Computed values

According to GGA-PBEsol, intermetallic FeNi7 (Fm-3m, no. 225) has a phonon-limited resistivity at 300 K of 2.0 μΩ cm.

According to PBEsol + spin-orbit coupling, the hafnium copper germanide HfCuGe (I4/mmm, no. 139) has a phonon-limited resistivity at 300 K of 12.0 μΩ cm.

According to r²SCAN, the vanadium zinc aluminum nitride V4ZnAlN2 (P-6m2, no. 187) has a phonon-limited resistivity at 300 K of 34.4 μΩ cm.

According to PBEsol + spin-orbit coupling, PtGe2 (platinum digermanide) (Pnnm, no. 58) has a phonon-limited resistivity at 300 K of 28.0 μΩ cm. Experimentally, it has a resistivity of 28.2 μΩ cm.

At the GGA-PBEsol level, intermetallic Ca3Al4Zn2 (P-62m, no. 189) shows a phonon-limited resistivity at 300 K of 24.1 μΩ cm.

At the r²SCAN level, the erbium cobalt carbide ErCoC2 (Amm2, no. 38) shows a phonon-limited resistivity at 300 K of 53.0 μΩ cm.

At the PBEsol + spin-orbit coupling level, rock-salt tin arsenide (Fm-3m, no. 225) shows a phonon-limited resistivity at 300 K of 7.7 μΩ cm. When it is measured, the resistivity is 50 μΩ cm (298 K).

According to r²SCAN, intermetallic TaNbAl4 (F-43m, no. 216) (at the lattice parameters of ZrNbAl4) has a phonon-limited resistivity at 300 K of 40.8 μΩ cm.

According to r²SCAN, the hafnium indium nitride Hf2InN (R3m, no. 160) has a phonon-limited resistivity at 300 K of 24.2 μΩ cm.

According to r²SCAN, intermetallic La2Zn7In (P-4m2, no. 115) has a phonon-limited resistivity at 300 K of 36.0 μΩ cm.

At the GGA-PBEsol level, VTiCN (R3m, no. 160) shows a phonon-limited resistivity at 300 K of 30.3 μΩ cm.

According to GGA-PBEsol, Hf3TaCN3 (Immm, no. 71) has a phonon-limited resistivity at 300 K of 16.4 μΩ cm.

According to r²SCAN, the zirconium titanium vanadium nitride ZrTiV2N2 (Pm, no. 6) has a phonon-limited resistivity at 300 K of 66.1 μΩ cm.

At the r²SCAN level, intermetallic Mg2La3Zn (Cmmm, no. 65) shows a phonon-limited resistivity at 300 K of 98.3 μΩ cm.

According to r²SCAN, Y3Mg3PdCuZn (P-6, no. 174) has a phonon-limited resistivity at 300 K of 40.0 μΩ cm.

At the r²SCAN level, ThSi2-type barium digermanide (I4_1/amd, no. 141) shows a phonon-limited resistivity at 300 K of 110.0 μΩ cm.